Computed values

With optB86b-vdW, we obtain for Bi5HgO5(NO3)4F3 in P1 a unit cell volume of 396.6 Å³ and a number of atoms in the cell of 30. With MACE-MPA-0+D3(BJ) (machine-learned potential), we obtain for ordered Sc0.8Al0.2N in R-3m a cell volume V (hexagonal axes, 30 atoms) of 318.6 Å³ and a volume per atom of 10.62 Å³. Calculations on Sc2InGaAl4O12 in P1 with MACE-MPA-0 (machine-learned potential) yield a unit-cell volume of 228.4 Å³ and a number of formula units Z of 1. With rigid-ion Morse (force field), we obtain for silicon dioxide in Pna2_1 (remark: doubtful) a cell volume (12 atoms) of 181.5 Å³. Calculations on Rb3Ba2Cu2 in P-6m2 with r2SCAN yield a cell volume (7 atoms) of 392.3 Å³. With r2SCAN, we obtain for Au2RuMoO6 in P3 a cell volume V (80 atoms) of 1106 Å³. Calculations on Sn3S in Pmm2 with r2SCAN yield a unit cell volume of 108.3 Å³, a number of formula units Z of 1 and a volume per atom of 27.06 Å³. With r2SCAN+U+rVV10, we obtain for Pb2Mn5O12 in P-1 a cell volume of 246.8 Å³ and a number of formula units Z of 1. With PBEsol, we obtain for SiGe7 in Pmm2 a volume of the unit cell of 180.6 Å³ and a number of formula units Z of 1. With optB88-vdW, we obtain for MoSTe in R3m a cell volume V (hexagonal axes, 9 atoms) of 199.3 Å³ and a volume per atom of 22.15 Å³. With PET-MAD-S 1.6 (machine-learned potential), we obtain for Ga2AlInAs2Bi2 in Pm a conventional cell volume of 229.3 Å³ and a number of formula units Z of 1. With r2SCAN, we obtain for Ni3Be2Zn3 in P4/mmm a unit-cell volume of 86.00 Å³, a number of atoms in the cell of 8 and a volume per atom of 10.75 Å³. With PET-MAD-S 1.6 (machine-learned potential), we obtain for B3NPAs in P3m1 a cell volume V (6 atoms) of 62.71 Å³. With PBEsol, we obtain for W2P3N in Cm a cell volume V of 171.6 Å³, a number of formula units Z of 2 and a volume per atom of 14.30 Å³. With HSE06, we obtain for IrSn in P2_1/c a volume of the conventional unit cell of 139.4 Å³, a number of atoms in the cell of 8 and a volume per atom of 17.42 Å³. Calculations on NiCuSn2 in P-3m1 with PBEsol yield a unit cell volume of 69.78 Å³ and a number of formula units Z of 1.